r2SCAN+rVV10 shifted to the HSE06 gap predicts that monoclinic Cl8Ga3Tl in #12 has a long-wavelength index of refraction of 1.80, an electronic contribution to the dielectric constant of 3.24, an index of refraction n for 589 nm light of 1.84, a long-wavelength birefringence of 0.042, a double refraction for 589 nm light of 0.045 and a V_d of 29. r2SCAN + spin-orbit coupling predicts that electrons in HgZnSe2 in Pmn21 (remark: The undoped crystal's own electrons and holes change the coefficient by 10 μV/K or more up to 10¹⁸ per cm³ at 600 K and up to 10¹⁸ at 900 K, and the second set's often at heavier doping and lower temperature too. Those values hang on the gap, and on giving electrons and holes the same relaxation time. r2SCAN usually makes a gap too narrow) has a S (300 K, doping 1e+18 cm⁻³) of -137 μV/K and a S (300 K, doping 1e+19 cm⁻³) of -46 μV/K. HSE06 + spin-orbit coupling gives mobile holes (h⁺) in triclinic potassium tetraamidozincate (K2Zn(NH2)4) in #2 a largest ratio of power factor to scattering time at room temperature of 9.0 ×10¹⁰ W/(m K² s), a largest ratio of power factor to scattering time at 600 K of 13 ×10¹⁰ W/(m K² s) and a largest ratio of power factor to scattering time at 900 K of 14 ×10¹⁰ W/(m K² s). r2SCAN+rVV10 gives the zirconium monosilicide (111) (Cmcm)/tellurium (10-10) (P3121) interface a closest atomic contact across the interface of 2.49 angstrom and a potential step due to the interface dipole of -0.59 eV.